Computed values

When the (011) surface of ScGa2 [Imma] is calculated with r²SCAN, the specific surface energy is 1.16 J m-2. When Cl incorporated on the O sublattice (Cl_{O}) in Ruddlesden–Popper Ba3O7Sn2 (4e Wyckoff site, (x, y, z) = (0, 0, 0.31)) is calculated with HSE, the (+/0) defect level above the top of the valence band is 3.52 eV and the (+/0) defect level below the bottom of the conduction band is 0.02 eV. We ran r²SCAN+U on BaMo2O6Sr [#139] and found that its number of 5p electrons per barium atom in filled states is 5.9, its centroid of the occupied Ba 5p PDOS (E_F = 0) is -12.37 eV, its number of 4d electrons per molybdenum atom in filled states is 3.8, its centroid of the occupied Mo 4d PDOS (E_F = 0) is -4.31 eV, its number of 2p electrons per oxygen atom in filled states is 5.0 and its centroid of the occupied O 2p PDOS (E_F = 0) is -4.40 eV. When InPtZn [#189] is calculated with r²SCAN, the mean Bader charge on platinum atoms is -1.24 e, the mean Bader charge on zinc atoms is 0.46 e and the mean Bader charge on indium atoms is 0.78 e. We ran r²SCAN+U on Mn2Nb3O12V [#7] and found that its computed direct band gap is 1.51 eV. We ran r²SCAN+rVV10 on Bi6GaIn8 [#148] and found that its maximum ρλ over the transport axes is 29.5 ×10⁻¹⁶ Ω m². We ran r²SCAN+rVV10 on AlBr5InLi [#15] and found that its volume per atom is 30.5 Å³/atom. We ran r²SCAN on CCr2V [#63] and found that its wavelength of the reflectance dip is 400 nm and its reflectivity at the bottom of the spectral dip is 53 %. We ran r²SCAN on Ba3Pd9Sn2 [#71] and found that its ħω_p (intraband, unscreened) is 2.93 eV, its smallest eigenvalue of the unscreened plasma frequency tensor is 1.39 eV, its −Re(ε)/Im(ε) at a wavelength of 633 nm is 0.09, its fraction of incident sunlight absorbed by an opaque specimen is 45 %, its VLT (10 nm film) is 33 % and its width of the hyperbolic frequency range is 0.00 eV. When Gd2GeO5 [#14] is calculated with r²SCAN, the E_f is -3.09 eV/atom. When Cs2CaEuSb2 [P-4m2] is calculated with r²SCAN+rVV10, the minimum calcium–antimony bond distance d_min is 3.21 Å, the minimum europium–antimony bond distance d_min is 3.21 Å and the minimum cesium–antimony bond distance d_min is 3.87 Å. We ran r²SCAN+rVV10 on K5Se3 [I4/m] and found that its number of 3p electrons per potassium atom in filled states is 6.0, its barycentre of the filled part of the K 3p band referenced to the valence band edge E_v is -13.62 eV, its number of 4p electrons per selenium atom in filled states is 5.2 and its barycentre of the filled part of the Se 4p band referenced to the valence band edge E_v is -0.84 eV.